Computed values

compound; symmetry; system; method; mean atomic volume [Å³/atom]
Al₈IrPt₄Rh; P2/m, #10; -; r2SCAN+SOC; 15.1
Pd₄Ru₂Sc₃Zr₃; I4/mmm, #139; +1.6% isotropic strain within the (110) plane; r2SCAN+SOC; 18.1